Calculations on conduction-band electrons in Dion–Jacobson Nb3Sr2RbO10 with HSE06+SOC yield a Seebeck coefficient at 600 K (doping 1e+18 per cm³) of -491 μV/K, a Seebeck coefficient at 600 K (doping 1e+19 per cm³) of -293 μV/K and a Seebeck coefficient at 600 K (doping 1e+20 per cm³) of -101 μV/K.